DFT results

HSE06 gives a substitutional Cu impurity at the Ga site next to a substitutional N impurity at the As site in gallium arsenide (GaAs) (remark: shallow levels aren't counted) a highest stable charge state of 0 e and a minimum stable defect charge q of -2 e.
HSE06 predicts that a substitutional Al impurity at the Si site next to a C antisite on the Si site in 4H-silicon carbide (P6₃mc) (remark: shallow levels aren't counted) has a highest stable charge state of 0 e and a minimum stable defect charge q of -1 e.
HSE06 gives a substitutional Ca impurity at the Ga site next to a substitutional Sn impurity at the Ga site in gallium nitride (GaN) (remark: shallow levels aren't counted) a highest stable charge state of 1 e and a minimum stable defect charge q of 0 e.
HSE06 gives a substitutional N impurity at the O site next to a substitutional Y impurity at the Hf site in monoclinic hafnium oxide (P2₁/c) (remark: the host may rearrange around N_O–Y_Hf(+5); N_O–Y_Hf(+5) may not be converged; shallow levels aren't counted) a highest stable charge state of 5 e.
HSE06 predicts that a substitutional Hf impurity at the Al site next to a vacancy on the Al sublattice in aluminum nitride (AlN) (remark: shallow levels aren't counted) has a highest stable charge state of 2 e and a minimum stable defect charge q of -2 e.